Simulation summary

## hexagonal V6Ge2B (#189)
r²SCAN results
electrons per atom (filled shells, V 3d): 4.0
band centre from the Fermi level (filled shells, V 3d): -1.91 eV
electrons per atom (filled shells, Ge 4s): 1.4
band centre from the Fermi level (filled shells, Ge 4s): -9.66 eV
electrons per atom (filled shells, Ge 4p): 3.1
band centre from the Fermi level (filled shells, Ge 4p): -3.78 eV